Simulation summary

NaCuTiS$_3$ (space group No. 62), valence-band holes; r2SCAN+SOC (remark: The undoped crystal's own electrons and holes change the coefficient by 10 μV/K or more up to 10¹⁸ per cm³ at 300 K, up to 10²⁰ at 600 K and up to 10²⁰ at 900 K, and the second set's often at heavier doping and lower temperature too. Those values hang on the gap, and on giving electrons and holes the same relaxation time. r2SCAN usually makes a gap too narrow. HSE06 gives these bands a gap of 0.96 eV); peak τ-scaled power factor σS²/τ at 300 K: 9.7 ×10¹⁰ W/(m K² s); peak τ-scaled power factor σS²/τ at 600 K: 16 ×10¹⁰ W/(m K² s); peak τ-scaled power factor σS²/τ at 900 K: 19 ×10¹⁰ W/(m K² s)
AgZn$_2$GaSe$_4$ (space group No. 121), valence-band holes; r2SCAN+SOC; (S²σ/τ)_max at T = 300 K subject to abs(S) ≥ 100 μV/K: 8.7 ×10¹⁰ W/(m K² s)
CuAl(SO$_4$)$_2$ (space group No. 12), valence-band holes; r2SCAN+SOC (remark: The holes are so heavy that they may hop rather than move in bands, which the calculation assumes); peak τ-scaled power factor σS²/τ at 300 K: 5.3 ×10¹⁰ W/(m K² s); peak τ-scaled power factor σS²/τ at 600 K: 3.6 ×10¹⁰ W/(m K² s); peak τ-scaled power factor σS²/τ at 900 K: 2.6 ×10¹⁰ W/(m K² s)
InAl$_4$Sb$_5$ (space group No. 44), n-type conduction; r2SCAN+SOC; (S²σ/τ)_max at T = 300 K subject to abs(S) ≥ 100 μV/K: 24 ×10¹⁰ W/(m K² s)